SevenNet-l3i5 (machine-learned potential) gives ZrBrCl (No. 129) a volume of the unit cell (Z = 2) of 149.5 Å³.
r2SCAN+rVV10 gives alpha-ZrNI (No. 59) a volume of the unit cell (6 atoms) of 145.6 Å³.
vdW-DF-C09 predicts that ordered Ge0.5Sn0.5S0.5Te0.5 (No. 123) has a volume of the unit cell of 105.2 Å³, a number of atoms in the cell of 4 and a volume per atom of 26.30 Å³.
DFT (r2SCAN) predicts that MoCu intermetallic (No. 221) has a volume of the unit cell (Z = 1) of 27.27 Å³ and a volume per atom of 13.63 Å³.
r2SCAN+rVV10 gives the potassium indium thorium chloride KInThCl6 (No. 174) a volume of the unit cell of 235.3 Å³, a number of atoms in the cell of 9 and a volume per atom of 26.15 Å³.
DFT (PBE) predicts that the magnesium zinc oxide MgZn2O3 (No. 156) has a volume of the unit cell of 73.81 Å³ and a number of formula units Z of 1.
DFT (r2SCAN) gives RbLi(O2)2 (I-42d) a volume of the unit cell of 349.4 Å³, a number of formula units Z of 4 and a volume per atom of 14.56 Å³.
PET-MAD-S 1.6 (machine-learned potential) predicts that the lithium calcium bromide Li2CaBr4 (No. 12) has a volume of the unit cell of 400.6 Å³ and a number of formula units Z of 2.
DFT (r2SCAN) predicts that Ag2Hg2SiSeS4 (No. 1) has a volume of the unit cell of 236.9 Å³, a number of atoms in the cell of 10 and a volume per atom of 23.69 Å³.
rVV10 predicts that 1T-VSe2 has a volume of the unit cell of 62.41 Å³ and a number of formula units Z of 1.
r2SCAN+rVV10 predicts that PbCl2-type SnCl2 has a volume of the unit cell (12 atoms) of 312.6 Å³.
rev-vdW-DF2 predicts that the gallium bismuth bromide Ga2BiBr (No. 160) has a volume of the unit cell (hexagonal axes) of 401.3 Å³ and a number of formula units Z of 3.
vdW-DF2 gives CoTeI (No. 59) a volume of the unit cell (Z = 2) of 181.8 Å³ and a volume per atom of 30.30 Å³.
DFT (r2SCAN) gives Fe3Zn2 (P-1) a volume of the unit cell of 125.0 Å³ and a number of formula units Z of 2.
r2SCAN+rVV10 gives the lithium cadmium scandium sulfide LiCdScS3 (No. 166) a volume of the unit cell (hexagonal axes, 36 atoms) of 767.5 Å³.
optPBE-vdW predicts that HgSc2SeTe3 (No. 1) has a volume of the unit cell (7 atoms) of 251.8 Å³.
DFT (r2SCAN) predicts that CuZnSi4O10 (No. 130) has a volume of the unit cell (Z = 4) of 753.3 Å³ and a volume per atom of 11.77 Å³.
DFT (PBE) predicts that ScTaN2O (No. 65) has a volume of the unit cell (Z = 4) of 331.7 Å³.
DFT (r2SCAN) predicts that the calcium silicide Ca3Si5 (No. 189) has a volume of the unit cell (8 atoms) of 178.6 Å³.
DFT (PBEsol) predicts that the zirconium ruthenium sulfide Zr6RuS (No. 2) has a volume of the unit cell (8 atoms) of 162.3 Å³.
MACE-MPA-0 (machine-learned potential) gives SiPtO4 (P2/m) (remark: doubtful) a volume of the unit cell (Z = 1) of 58.23 Å³ and a volume per atom of 9.706 Å³.
DFT (r2SCAN) gives ZrPt2Si2 (Fmmm) a volume of the unit cell (20 atoms) of 322.0 Å³.
DFT (PBEsol) gives Ni3PdCu intermetallic (No. 63) a volume of the unit cell of 229.3 Å³, a number of formula units Z of 4 and a volume per atom of 11.46 Å³.
DFT (PBEsol) gives MnFe2Ni3 intermetallic (No. 47) a volume of the unit cell of 64.62 Å³, a number of formula units Z of 1 and a volume per atom of 10.77 Å³.